We ran HSE06 on LiNO2 (Imm2) and found that its volume of the conventional unit cell is 82.47 Å³, its number of atoms in the cell is 8 and its volume per atom is 10.31 Å³. We ran SevenNet-l3i5+D3(BJ) (machine-learned potential) on orthorhombic MgSn3O4 (magnesium tin oxide) (Pmm2) and found that its volume of the conventional unit cell (Z = 1) is 139.8 Å³. When tetragonal Ba-Zn-Al compound Ba2Zn7Al (P-4m2) is calculated with PBEsol, the volume of the conventional unit cell is 212.0 Å³ and the number of atoms in the cell is 10. We ran vdW-DF2 on hexagonal MoSTe (P6_3mc) and found that its volume of the conventional unit cell is 148.6 Å³ and its number of atoms in the cell is 6. We ran r2SCAN on tetragonal Sc-Hf-Cu compound ScHf4Cu (P4/mmm) and found that its volume of the conventional unit cell (6 atoms) is 126.4 Å³. When zeta-Mn2N is calculated with r2SCAN, the volume of the conventional unit cell is 133.1 Å³, the number of formula units Z is 4 and the volume per atom is 11.09 Å³. We ran r2SCAN on triclinic Ag8Ga7MoTe4S12 (P1) and found that its volume of the conventional unit cell (Z = 1) is 755.8 Å³ and its volume per atom is 23.62 Å³. When monoclinic CaCd2Sb2 (calcium cadmium antimonide) (C2/m) is calculated with PBEsol, the volume of the conventional unit cell is 279.2 Å³ and the number of formula units Z is 2. When rhombohedral Sb (R-3m) is calculated with PET-MAD-S 1.6 (machine-learned potential), the volume of the conventional unit cell (hexagonal axes, 6 atoms) is 190.2 Å³ and the volume per atom is 31.69 Å³. We ran optB86b-vdW on WReS3Te (P3m1) and found that its volume of the conventional unit cell (Z = 1) is 115.8 Å³. We ran r2SCAN+D3(BJ) on NbMo3S8 (Pmm2) and found that its volume of the conventional unit cell (Z = 1) is 217.8 Å³ and its volume per atom is 18.15 Å³. We ran PBEsol on monoclinic Pd3PtGe2Si2 (Pm) and found that its volume of the conventional unit cell is 122.3 Å³ and its number of formula units Z is 1.